* Sr₅O₁₄P₃ (space group P6₃/m), T/K = 300: DFT (r2SCAN) phonon frequency below which 50% of the heat is carried 48 cm^-1, phonon frequency below which 90% of the heat is carried 201 cm^-1
* Ba₂GeO₂Te₂ (space group P2₁/m): r²SCAN+rVV10 second-order elastic constant C46 0.7 GPa
* Ni5ZnAl6 (space group Cmmm): DFT (r2SCAN) real dielectric function ε1(633 nm) 5.7, ε2 at 633 nm 17
* RbFe₂S₃ (rubidium iron sulfide) (space group Cmcm): hybrid DFT (HSE06) theoretical direct band gap 2.48 eV
* amorphous 27.1La₂O₃·25.4Lu₂O₃·16.9Al₂O₃·30.5HfO₂: r²SCAN+rVV10 (remark: a learned potential made the glass) average Z*(Al) 2.79 e, average Z*(Hf) 4.72 e, average Z*(La) 4.09 e, average Z*(Lu) 3.60 e, average Z*(O) -2.38 e
* Li2RhH4 (space group I4/mmm): DFT (r2SCAN) unscreened Drude plasma frequency ħω_p 4.83 eV, lowest bare plasma energy over all polarisations 0.34 eV, energy of the lowest-lying plasmon 3.68 eV, threshold photon energy ħω_ib for interband absorption 1.44 eV, extent of the optically clear region above the plasmon energy 1.08 eV, solar-weighted absorptance of an optically thick sample 48 %
* AgNbS₃ (silver niobium sulfide) (space group Cmcm): DFT (r2SCAN) (remark: may be too low, without LO-TO splitting) phonon cut-off frequency ν_max 382 cm^-1
* BaAgScTe₃ (barium silver scandium telluride) (space group P2₁/m), (100) surface, Ag termination above Te, from the bulk band edges: hybrid DFT (HSE06) valence band maximum below the vacuum level 4.7 eV
* Al₂AsBi (space group R3m): PET-OMat-S (machine-learned potential) isotropic average of the lattice thermal conductivity tensor at 300 K 9.494 W m-1 K-1, in-plane (⊥ c) lattice thermal conductivity at 300 K 11.69 W m-1 K-1, c-axis lattice thermal conductivity at 300 K 5.098 W m-1 K-1, mean phonon thermal conductivity κph at 300 K, excluding phonon-isotope scattering 9.494 W m-1 K-1
* Mg₂Ir₅GaB₂ (magnesium iridium gallium boride) (space group P4/mbm), interstitial H (Hᵢ): DFT (r2SCAN) interstitial hydrogen binding energy -0.18 eV, excess volume of the cell with one added H atom over the pristine cell 2.9 Å3, M_tot(host cell + one H atom) − M_tot(host cell) 0.00 μB
* PbPdIrO₆ (lead palladium iridium oxide) (space group P3̄1c): DFT (r2SCAN) Néel transition temperature 101 K, molecular-field ordering temperature 122 K, Weiss constant θ -97 K, spin-wave bandwidth 28 meV, max. magnon speed 20 km s⁻¹, minimum spin-wave velocity 10 km s⁻¹
* ordered AlZrSe₁.₅S₁.₅ (space group Pm): MACE-MPA-0 (machine-learned potential) ΔHf -1.1 eV atom⁻¹